First-principles data

According to GGA-PBEsol, HfGe₃O₈ (space group P4̄2m, tetragonal) has a unit cell volume (Z = 1) of 119.7 Å³.
At the HSE level, Be₂B₂PN₅ (space group C2, monoclinic) shows a conventional cell volume of 137.6 Å³ and a number of atoms in the cell of 20.
At the r²SCAN level, Tl3VSe4 (space group Pnma) shows a cell volume (Z = 4) of 1004 Å³ and a volume per atom of 31.36 Å³.
At the HSE06+D3 level, AgHgGaTe3 (space group Cc) shows a unit cell volume (24 atoms) of 734.6 Å³ and a volume per atom of 30.61 Å³.
According to MACE-MPA-0 (machine-learned potential), InNa₅Ge₂ (space group P2₁/m, monoclinic) has a volume of the unit cell (16 atoms) of 453.6 Å³.
According to r²SCAN+rVV10, HgO (space group I4/mmm, tetragonal) has a unit cell volume of 56.52 Å³ and a number of formula units Z of 2.
According to SevenNet-l3i5 (machine-learned potential), IrNa₄O₄ (space group I4/m, tetragonal) has a volume of the unit cell of 253.7 Å³, a number of atoms in the cell of 18 and a volume per atom of 14.09 Å³.
According to GGA-PBEsol, MnSrSbF (space group P4/nmm, tetragonal) has a volume of the conventional unit cell of 166.0 Å³, a number of atoms in the cell of 8 and a volume per atom of 20.75 Å³.
At the r²SCAN level, WAlSr₃N₅ (space group C2/c, monoclinic) shows a unit cell volume of 1318 Å³, a number of atoms in the cell of 80 and a volume per atom of 16.47 Å³.
According to r²SCAN, MgTl₂FCl₃ (space group Immm, orthorhombic) has a unit cell volume of 338.4 Å³ and a number of formula units Z of 2.
At the HSE level, PbHfS3 (space group R-3) shows a cell volume V (hexagonal axes, Z = 6) of 753.2 Å³ and a volume per atom of 25.11 Å³.
At the GGA-PBEsol level, Nb6AlSb (space group Pm-3) shows a unit-cell volume of 139.9 Å³ and a number of formula units Z of 1.